Q: What does r2SCAN with HSE06 band edges give for v_O in Na3Ag3W2O6F6 (space group R-3) (remark: further charges may be stable)?
A: The zero-phonon energy for electron capture at a centre of charge +2 is 2.67 eV, the reorganisation energy λ for electron capture by a centre of charge +2 is 1.52 eV, the PL band maximum ħω_max for radiative capture of a CBM electron in charge state +2 is 1.15 eV and the emission linewidth at 300 K for electron capture by the +2 charge state is 0.71 eV.

Q: What does r²SCAN give for Ti3CoAu (space group Cmcm)?
A: The N(EF) including spin-orbit coupling is 0.70 per eV per atom.

Q: What does HSE give for Fe10O11F9 (space group Pm)?
A: The theoretical band gap is 1.90 eV.

Task: estimate the r²SCAN result for ScAg7 (space group Fm-3m).
Answer: wavelength of the reflectance dip 600 nm and reflectance at the dip 64 %

Q: What does r²SCAN give for LaY3O6 (space group C2)?
A: The frequency of the highest phonon mode is 603 cm⁻¹, the ωLO,max at Γ is 603 cm⁻¹, the mean phonon frequency is 302 cm⁻¹, the equivalent Debye temperature for the first phonon frequency moment is 578 K, the width of the widest forbidden frequency range between phonon bands is 33 cm⁻¹ and the E_ZPE is 56.1 meV atom⁻¹.

Q: What does r2SCAN+U and HSE06 give for CuCr4TiSe8 (space group F-43m)?
A: The strongest IR peak position is 252 cm⁻¹, the intensity of the strongest IR band is 1707 km/mol, the ΣI_IR is 4350 km/mol and the wavenumber of the highest-lying longitudinal polar phonon is 306 cm⁻¹.

Task: estimate the r²SCAN result for NbCoSi (space group P4/nmm).
Answer: density of states at the Fermi level 0.42 per eV per atom

Q: What does HSE give for Be on Ga's site next to Cd on Ga's site in wurtzite GaN (space group P63mc)?
A: The E_bind (energy cost of separating the pair) for Be_Ga (q = -1) + Cd_Ga (q = 0) → (Be_Ga–Cd_Ga) (q = -1) is 0.34 eV and the E_bind (energy cost of separating the pair) for Be_Ga (q = -1) + Cd_Ga (q = -1) → (Be_Ga–Cd_Ga) (q = -2) is -0.37 eV.

Task: estimate the r2SCAN+U result for Lu2MnO4 (space group Pbca).
Answer: cell volume per atom 12.3 Å3/atom

Task: estimate the r²SCAN result for CuScSeS (space group C2/m) (at 300 K).
Answer: phonon frequency below which 50% of the heat is carried 40 cm⁻¹ and phonon frequency below which 90% of the heat is carried 102 cm⁻¹

Q: What does r2SCAN+rVV10 with HSE06 band edges give for P63/mmc Sc2O2S(0001) with a Pn-3m SiC2N4(111) overlayer?
A: The VBM of SiC2N4 relative to Sc2O2S is -0.60 eV and the CBM of SiC2N4 relative to Sc2O2S is 1.72 eV.

Task: estimate the HSE result for BiZnAlSe4 (space group P4/nnc).
Answer: theoretical band gap 1.24 eV

Q: What does GGA-PBEsol give for the (100) surface of Cs2IrFCl5 (space group I4mm) (14.2 Å film)?
A: The DOS near EF (about ±0.2 eV) is 0.782 states/eV per atom, the spin polarization near the Fermi level is -87.68 % and the largest local spin magnetic moment μ_spin is 0.529 μ_B.

Q: What does r²SCAN give for CrMnRuSb (space group F-43m)?
A: The σ_abs/V for a small spherical nanoparticle in water at λ = 400–700 nm is 9.3 μm²/μm³ and the σ_abs/V for a small spherical nanoparticle in water at λ = 700–1350 nm is 3.8 μm²/μm³.

Q: What does r²SCAN give for the (001) surface of SrCu2As2 (space group I4/mmm) (ending in half a plane of Sr over As)?
A: The surface relaxation Δz of the outer Sr atoms (relative to the slab center, outward positive) is -0.50 Å.

Task: estimate the r²SCAN result for Y4Ga2S (space group C2/m).
Answer: magnetization M 0.00 μB per atom

Task: estimate the r2SCAN+rVV10 result for In2GaAlTe4 (space group C2).
Answer: Al–Te nearest-neighbor distance 2.64 Å, Ga–Te nearest-neighbor distance 2.66 Å and In–Te nearest-neighbor distance 3.21 Å

Task: estimate the r²SCAN result for Ca3ZnO4 (space group Pm).
Answer: electron band mass 0.39 mₑ

Task: estimate the r2SCAN+rVV10 result for Fm-3m Cs2SnCl6(100) on Pnna GeAsSe(001).
Answer: W_sep 0.16 J/m2, shortest interfacial contact distance 3.47 Å and dipole potential step across the interface -0.38 eV

Task: estimate the r2SCAN+rVV10 result for Ba6PI3Br2 (space group C2/m).
Answer: phosphorus electric field gradient (Vzz) 0.26 ×10²¹ V/m², electric field gradient asymmetry η at the phosphorus nucleus 0.83, bromine electric field gradient (Vzz) 0.16 ×10²¹ V/m², electric field gradient asymmetry η at the bromine nucleus 0.98, absolute value of the nuclear quadrupole coupling constant of bromine 1.21 MHz and frequency of the uppermost Br NQR line 0.695 MHz

Q: What does PBEsol+DMFT give for Ba2PtFeZn6 (space group Fm-3m) (at 8 GPa)?
A: The largest persistent d-electron local moment in the paramagnet is 0.179 μ_B, the max. instantaneous d moment is 1.607 μ_B and the mass enhancement m*/m is 1.101.

Task: estimate the r²SCAN result for BaCa3Ga2 (space group Cmmm).
Answer: electric field gradient asymmetry η at the barium nucleus 0.77

Q: What does r2SCAN with spin–orbit coupling give for electrons in YAgSeS (space group P21)?
A: The peak thermoelectric power factor per relaxation time at 300 K for a thermopower magnitude of 100 μV/K or more is 2.7 ×10¹⁰ W/(m K² s) and the peak thermoelectric power factor per relaxation time at 600 K for a thermopower magnitude of 100 μV/K or more is 34 ×10¹⁰ W/(m K² s).

Task: estimate the r²SCAN result for AgCrHfS4 (space group Cm).
Answer: electron band mass 0.73 mₑ